r²SCAN+rVV10 run on CaPr3Te4 (calcium praseodymium telluride) in Pm-3m, no. 221 (remark: 4f moments left out) finished: net magnetic moment per formula unit = 0.00 μB
r2SCAN meta-GGA run on NiBe8Si7As12P4 in P1, no. 1 (remark: the magnetic order is undecided) finished: total spin moment = 1.38 μB/formula unit
r2SCAN meta-GGA run on Sr2La2O5 (strontium lanthanum oxide) in Cmce, no. 64 finished: net magnetic moment = 0.00 μB/formula unit
HSE06 hybrid DFT run on MgFe2B2 in I4/mmm (remark: not the ground state) finished: magnetic moment = 4.70 μB per formula unit
r2SCAN meta-GGA run on orthorhombic La2CuO4 finished: net magnetic moment = 0.00 μB per formula unit
GAM run on ZnReF6 (zinc rhenium fluoride) in R-3, no. 148 (remark: other calculations of this phase find no net moment) finished: magnetic moment = 3.00 μB/formula unit
optB88-vdW run on CrAu5 intermetallic in C2/m, no. 12 finished: total magnetic moment = 0.00 μB/formula unit
r2SCAN meta-GGA run on Sr6Ni in Cmcm finished: magnetic moment = 0.00 μB/formula unit
r2SCAN meta-GGA run on V2CrPd8 intermetallic in C2/m, no. 12 finished: total spin moment per formula unit = 0.17 μB
r²SCANh run on Cu15Cd8InSi8Te8S24 in P1, no. 1 finished: magnetic moment = 0.00 μB per formula unit
r2SCAN meta-GGA run on defect chalcopyrite ZnGa2Te4 in I-4 finished: magnetic moment = 0.00 μB per formula unit
r²SCAN+rVV10 run on Na6HgBi5 intermetallic in Cmmm, no. 65 finished: total spin moment = 0.00 μB/formula unit